DD-RSH-CAM gives chlorine on the tellurium site in ZnTe a (+/-) defect level above the top of the valence band of 2.06 eV and a (+/-) defect level below the bottom of the conduction band of 0.74 eV. r2SCAN+U gives rhombohedral CoCr₂GeO₆ in R3, rhombohedral an E_hull of 51 meV per atom and a crystal density of 5.62 g/cm³. Boltzmann equation in r2SCAN gives SrCaO2 in P4/mmm a proportion of the phonon thermal conductivity due to interband tunnelling at 300 K in r2SCAN of 4.00 %, a highest-to-lowest directional ratio of lattice thermal conductivity κl at 300 K obtained by solving the BTE with r2SCAN force constants of 1.12, a lattice contribution to the thermal conductivity along the least conducting axis at 300 K, calculated by solving the BTE with the r²SCAN functional of 6.26 W/m·K, a r2SCAN average phonon linewidth-to-frequency ratio at 300 K of 6.6 % and an average lattice thermal conductivity at 300 K from the Boltzmann transport equation with r2SCAN of 6.77 W/m·K. DFT-HSE06 gives orthorhombic ordered Mg₀.₅Hg₀.₅S in Pmc2₁, orthorhombic a calculated smallest valence-to-conduction band gap at the same k-point of 2.105 eV.